At the r2SCAN level, Sc6RhBi2 in P-62m shows a states at the Fermi level of 0.58 per eV per atom.
At the r²SCAN with spin–orbit coupling level, positive charge carriers (holes) in SrGaAs in Pnma (remark: The undoped crystal's own electrons and holes change the coefficient by 10 μV/K or more up to 10²⁰ per cm³ at 300 K, up to 10²⁰ at 600 K and up to 10²⁰ at 900 K, and the second set's often at heavier doping and lower temperature too. Those values hang on the overlap, and on giving electrons and holes the same relaxation time. r2SCAN can close a real gap. HSE06 gives these bands no gap) shows a highest power factor over relaxation time (300 K) of 8.4 ×10¹⁰ W/(m K² s), a highest power factor over relaxation time (600 K) of 18 ×10¹⁰ W/(m K² s) and a highest power factor over relaxation time (900 K) of 20 ×10¹⁰ W/(m K² s).
At the r²SCAN+rVV10 level, C12H16NiO2S8 in P-1 shows a mean electron effective mass of 4.70 electron masses.
At the r2SCAN level, MnNi6Ir2 in P-1 shows a magnetisation of 0.94 T and a spin polarisation at Fermi level of -42 %.
According to r²SCAN+U shifted to the HSE06 gap, Ba3TiMo2O9 in C2 has a refractive index at long wavelengths of 2.61, an electronic permittivity of 6.83, a birefringence at long wavelengths of 0.340, a birefringence at 589 nm of 1.213 and an onset of direct absorption at 1 per μm of 1.70 eV.
At the r2SCAN level, TiP2S6 in Fdd2 (T = 600 K) shows a lattice thermal conductivity within one 100 nm grain (a) of 0.61 W/(m K), a lattice thermal conductivity within one 100 nm grain (b) of 1.3 W/(m K) and a lattice thermal conductivity within one 100 nm grain (c) of 1.4 W/(m K).
According to r²SCAN+rVV10 shifted to the HSE06 gap, GdBi3O4Br4 in P4mm has an onset of direct absorption at 1 per μm of 3.82 eV, a calculated onset above band gap of 0.90 eV, an onset of direct absorption at 10 per μm of 4.32 eV, a direct absorption at 589 nm of 0.00 per μm and an efficiency of an ideal solar cell 0.5 μm thick by direct absorption of 0.4 %.
According to r2SCAN, antimony-121 Mössbauer spectra of Sr2Pd4CuSb3 in P-4m2 has a mean isomer shift against InSb of 1.39 mm/s.
At the r²SCAN+rVV10 level, La2GaAs in Cmcm shows a volume of 29.3 Å³ per atom.
At the PET-OMat-S (machine-learned potential) level, Cd2AuZn3 in R-3m (remark: without LO-TO splitting) shows a highest zone-center phonon frequency of 248 cm⁻¹.
At the r²SCAN with spin–orbit coupling level, C18H32MnN2O8P2 in P-1 shows a spin magnetisation of 0.10 T.
According to r2SCAN, BaLa2Ni in R3m (remark: elastically unstable) has a density of 5.08 g/cm³.
At the PET-OMat-S (machine-learned potential) level, Ni6Ag2Sn4BiSb in P1 shows a bulk modulus of 97 GPa.
At the r²SCAN+rVV10 level, RbRe3Br10 in C2/m shows a hole mass (at 4° from [10−1]) of 7.2 m_e, a hole mass (along b) of 17 m_e and a hole mass (at 24° from [101]) of 23 m_e.
At the r2SCAN level, Ag2TiTeO6 in R3 (remark: signs depend on the cell's orientation) shows an ions' part of the Pockels coefficient (r22) of -3.32 pm/V, an ions' part of the Pockels coefficient (r33) of 1.34 pm/V, an ions' part of the Pockels coefficient (r51) of 0.92 pm/V, an ions' part of the Pockels coefficient (r11) of 0.85 pm/V, an ions' part of the Pockels coefficient (r41) of -0.42 pm/V and an ions' part of the Pockels coefficient (r13) of -0.65 pm/V.
According to revPBE0, ordered In0.625Ga0.375As in Pm has a calculated band gap of 1.04 eV.